First-principles data

formula; space group; functional; Ead of N using RPBE [eV]
(01-15)-oriented rhombohedral lanthanum gallium telluride La2Ga2Te surface; R-3m, No. 166; RPBE; -1.01